{"compound": "K2LaCeS4", "space_group": "P2/m", "method": "r2SCAN+rVV10", "volume [Å³ per atom]": 28.3}
{"compound": "YFe2Co5B2", "space_group": "Cmmm", "method": "r2SCAN meta-GGA", "density [g/cm³]": 7.61, "energy above competing phases [meV/atom]": 110, "cohesive energy [eV/atom]": 5.19, "states at Fermi level [per eV per atom]": 0.24}